Computed values

LiYTe$_{2}$ (space group R$\bar{3}$m), temperature: 300 by Boltzmann equation in r2SCAN -> ⟨Γ/ω⟩ (phonon BTE, r2SCAN, 300 K) 28.40 %
Y$_{2}$ZrGeTe$_{6}$ (space group Pmn2$_{1}$) by r2SCAN+rVV10 -> volume per atom 28.5 Å³/atom